Computed values

DFT-LDA run on Sr2HgGe (P4/mmm), P4/mmm order with 33% unlike pairs (remark: doubtful) finished: E − E(Fm-3m ordering) = 60.25 meV per atom